Q: What does HSE06 give for RbAu(N$_3$)$_4$ (space group C2/c, monoclinic)?
A: The theoretical direct band gap is 2.74 eV, the theoretical band-gap energy (incl. SOC) is 2.66 eV and the theoretical direct gap E$_g$,dir with spin-orbit coupling included is 2.77 eV.

Task: estimate the r²SCAN result for Mo$_6$Co$_7$ (space group R-3m, rhombohedral).
Answer: bulk elastic modulus 236 GPa

Q: What does r2SCAN+rVV10 give for Cu$_2$Al$_2$Si$_5$Se$_8$S$_2$ (space group C2, monoclinic)?
A: The magnetization M is 0.00 Bohr magnetons per atom.

Q: What does r²SCAN give for BaAg$_2$SnGe (space group I4mm, tetragonal)?
A: The Ba 5p orbital occupancy per atom is 6.0, the centroid of the occupied Ba 5p PDOS (E$_F$ = 0) is -13.50 eV, the Ag 4d orbital occupancy per atom is 9.8, the centroid of the occupied Ag 4d PDOS (E$_F$ = 0) is -4.88 eV, the Sn 5s orbital occupancy per atom is 1.6 and the centroid of the occupied Sn 5s PDOS (E$_F$ = 0) is -7.29 eV.

Q: What does PBEsol give for ZrTiO$_4$ (space group Pmc2$_1$, orthorhombic) (remark: doubtful: two programs disagree under PBEsol)?
A: The imaginary refractive index (193 nm) is 1.214.

Q: What does HISS give for La$_4$AlInO (space group I4mm, tetragonal)?
A: The electronic DOS in a window of about ±0.4 eV centered on the Fermi energy is 0.448 states/eV per atom and the La$_4$Al$_2$O–La$_4$In$_2$O mixing energy (I4/mmm endmembers as reference) is -8.094 meV atom⁻¹.

Task: estimate the r²SCAN result for Mg$_2$InSbN$_4$ (space group Pmn2$_1$, orthorhombic).
Answer: distance to the convex hull 7 meV atom⁻¹, energy of cohesion 3.89 eV/atom, ρ$_{calc}$ 5.09 g/cm^3 and ΔH$_f$ (incl. SOC) -0.442 eV/atom

Task: estimate the r²SCAN result for Tl$_3$CuCd$_2$F$_9$ (space group C2/m, monoclinic).
Answer: Cu spin moment magnitude (with SOC) 0.77 μ_B and net spin moment with SOC 1.00 μB per formula unit

Q: What does r²SCAN give for Sc$_7$AsS$_5$ (space group Cmcm, orthorhombic)?
A: The magnetization M is 0.05 Bohr magnetons per atom.

Q: What does r2SCAN+rVV10 give for AsP3 (space group Cm) (at 300 K)?
A: The frequency ω at which the normalized cumulative κ$_L$ reaches 50% is 81 cm-1 and the frequency ω at which the normalized cumulative κ$_L$ reaches 90% is 155 cm-1.

Q: What does r2SCAN+rVV10 with HSE06 band edges give for GaN(10-10) [P6$_3$mc] on Na$_2$PtO$_2$(011) [Immm]?
A: The band offset VBM(film) − VBM(substrate) is 0.338 eV and the band offset CBM(film) − CBM(substrate) is 0.349 eV.

Task: estimate the r2SCAN + spin-orbit coupling result for electron carriers in GaAlO$_3$ (space group R32, rhombohedral).
Answer: highest power factor normalised by the relaxation time at 300 K 2.4 ×10¹⁰ W/(m K² s), highest power factor normalised by the relaxation time at 600 K 6.7 ×10¹⁰ W/(m K² s) and highest power factor normalised by the relaxation time at 900 K 12 ×10¹⁰ W/(m K² s)

Q: What does r²SCAN give for Sc$_4$Rh$_2$Pd$_3$ (space group P-3m1, trigonal)?
A: The mean atomic volume is 16.9 Å^3/atom.

Q: What does r²SCAN give for YCo2GaC (space group Cmcm)?
A: The magnetization M is 0.00 Bohr magnetons per atom.

Q: What does r²SCAN give for Zr$_4$W$_2$Ga$_3$C$_3$ (space group C2/c, monoclinic)?
A: The zz component of the W electric-field-gradient tensor in its principal axis system is -3.06 ×10²¹ V/m² and the tungsten electric field gradient (EFG) asymmetry parameter is 0.32.

Task: estimate the r²SCAN result for LaCuZn (space group Pnma, orthorhombic).
Answer: zz component of the La electric-field-gradient tensor in its principal axis system -4.99 ×10²¹ V/m², lanthanum electric field gradient (EFG) asymmetry parameter 0.18, unsigned quadrupole coupling constant (QCC) of La 24.8 MHz, La NQR frequency ν$_{NQR}$ (highest line) 5.31 MHz, zz component of the Cu electric-field-gradient tensor in its principal axis system 5.14 ×10²¹ V/m² and copper electric field gradient (EFG) asymmetry parameter 0.04